Computed values

- MnZrO4 (I41md): r2SCAN lead of the best altermagnetic order over the best other -7.5 meV per magnetic atom